Within DFT (r2SCAN), TaPtAl [F-43m, cubic] is found to have a mean atomic volume of 18.3 Å3/atom. Within PET-OMAD-S (machine-learned potential), AgCuAl2Te4 [I-4, tetragonal] (biaxial ε_∥ = +2%, (100) plane) is found to have a mean atomic volume of 28.8 Å3/atom.